## PdSn4 [Ccce, No. 68]
GGA-PBEsol results
unit-cell volume (20 atoms): 471.2 Å³

## TlDy15O23(O2) [P1, No. 1]
r²SCAN results
volume of the conventional unit cell (41 atoms): 602.7 Å³

## Ca3SiN3 [R-3, No. 148]
r²SCAN results
unit-cell volume (hexagonal axes, Z = 6): 648.1 Å³
volume per atom: 15.43 Å³

## YRuAl [P-6m2, No. 187]
PET-OMAD-S (machine-learned potential) results
volume of the conventional unit cell: 57.37 Å³
number of formula units Z: 1

## RuCuAl4 [R-3m, No. 166]
PET-OMat-S (machine-learned potential) results
cell volume (hexagonal axes, Z = 3): 299.1 Å³
volume per atom: 16.62 Å³

## MgZn7Ge4 [P-43m]
PET-OMAD-S (machine-learned potential) results
unit cell volume: 214.9 Å³
number of atoms in the cell: 12

## ordered In0.75Ga0.25P0.25Sb0.75 [Pm, No. 6]
DFT-LDA results
cell volume: 239.5 Å³
number of atoms in the cell: 8

## In2AlGa5P6Sb2 [Cm]
r²SCAN results
cell volume V: 759.3 Å³
number of atoms in the cell: 32
volume per atom: 23.73 Å³